DFT results

orthorhombic Pb<sub>2</sub>BaO<sub>3</sub> (space group Immm) | r2SCAN+rVV10 | mean electron effective mass: 0.29 electron masses
tetragonal Zn<sub>5</sub>OS<sub>4</sub> (space group I-4) | r2SCAN+rVV10 | volume: 17.5 Å³ per atom
Mg2HgSe3 (space group Cc) | r2SCAN with spin–orbit coupling | valence spin splitting: 1 meV | valence spin splitting coefficient α: 0.08 eV Å | conduction spin splitting: 0.00 meV
rhombohedral PdCoRh<sub>2</sub>Sc<sub>4</sub> (space group R-3m) | HSE06 (remark: doubtful: it includes the strain energy of another functional's geometry) | formation energy: -0.90 eV per atom
tetragonal ordered CdTe<sub>0.5</sub>Se<sub>0.5</sub> (space group P-4m2), (112) surface plane | the study of adsorption in HSE06 (starting from r2SCAN+rVV10's structures) | adsorption energy of O by HSE06: 2.43 eV | adsorption energy of S by HSE06: 0.88 eV | adsorption energy of O less that of S by HSE06: 1.55 eV
pyrite-type zinc diselenide (space group Pa-3) | HSE06 | calculated smallest direct gap: 2.005 eV
MoFeSn (space group F-43m) | r²SCAN | shear modulus: 63.8 GPa | Young's modulus: 172 GPa | Poisson ratio: 0.35 | density: 9.00 g/cm³ | hydrostatic bulk modulus: 188 GPa | universal anisotropy index: 1.1
rhombohedral VTiN<sub>2</sub> (space group R-3m) | PBEsol+DMFT at 600 K with a fixed double counting | magnetic ions' share of the states at the poorer edge of the gap by DMFT, taken as 0 if there is no gap or a wide band sets it: 0.00 %
Er(OH)<sub>2</sub>Cl (space group No. 11), (100) facet, O-terminated, with H beneath | r2SCAN+rVV10 | outer atoms move out from slab middle (O): -0.02 Å
3R-molybdenum sulfide selenide, at a temperature of 600 K | r2SCAN+rVV10 | lattice thermal conductivity: 23 W/(m K) | isotopically pure lattice thermal conductivity: 24 W/(m K) | lattice thermal conductivity in 100 nm grains: 13 W/(m K) | lattice thermal diffusivity: 11 mm²/s | isochoric heat capacity: 2.08 MJ/(m³ K) | heat capacity weighted anharmonic linewidth percent of frequency: 0.55
β-gallium oxide (space group C2/m), C<sub>O</sub>–Li<sub>i</sub> center | HSE06 (remark: the host may rearrange around C_O–Li_i(+3); the host may rearrange around C_O(+2)) | binding energy (positive if they attract) (C_O(+2) + Li_i(+1) → C_O–Li_i(+3)): -0.49 eV
monoclinic YAt<sub>2</sub>Br (space group C2/m) | HSE06 | calculated least direct gap: 3.15 eV | calculated band gap with spin-orbit coupling: 2.53 eV | calculated least direct gap with spin-orbit coupling: 2.59 eV